tetragonal Ag1 C2 K1 in No. 123 | self-consistent phonons (a learned potential corrected by r²SCAN, on DFT's structure as the potential relaxed it when warm) | temperature from which it is stable by SCPH in a potential corrected to r2SCAN: 0.0 K | static frequency of the softest mode that doubles the cell at 300 K by SCPH in a potential corrected to r2SCAN: 25 cm⁻¹ | static frequency of the lowest optical mode at Γ at 300 K by SCPH in a potential corrected to r2SCAN: 64 cm⁻¹ | static frequency of the lowest optical mode at Γ, if it's polar, at 300 K by SCPH in a potential corrected to r2SCAN: 64 cm⁻¹ | lowest static frequency in the superlattice at 300 K by SCPH in a potential corrected to r2SCAN: 17 cm⁻¹ | vibrational entropy at 300 K by SCPH in a potential corrected to r2SCAN: 125.2 J/(mol K)